Calculated properties

r²SCAN predicts that Nb4CrRu3 (space group P4/mmm) has a states at the Fermi level per eV per atom of its element (Nb 4d) of 0.82, a states at the Fermi level per eV per atom of its element (Cr 3d) of 0.37 and a states at the Fermi level per eV per atom of its element (Ru 4d) of 0.79.
r²SCAN predicts that Sc₂Fe₃Ge (space group P6₃/mmc) has a states at the Fermi level per eV per atom of its element (Sc 3d) of 0.091, a states at the Fermi level per eV per atom of its element (Fe 3d) of 0.21, a states at the Fermi level per eV per atom of its element (Ge 4s) of 0.009 and a states at the Fermi level per eV per atom of its element (Ge 4p) of 0.061.
r²SCAN gives Ti₃TaN (space group C2/m) a states at the Fermi level per eV per atom of its element (Ti 3d) of 0.74, a states at the Fermi level per eV per atom of its element (Ta 5d) of 0.57 and a states at the Fermi level per eV per atom of its element (N 2p) of 0.046.
r²SCAN predicts that Nb₁₂PdAl₃ (space group Pmmm) has a states at the Fermi level per eV per atom of its element (Nb 4d) of 1.33, a states at the Fermi level per eV per atom of its element (Pd 4d) of 0.44 and a states at the Fermi level per eV per atom of its element (Al 3p) of 0.35.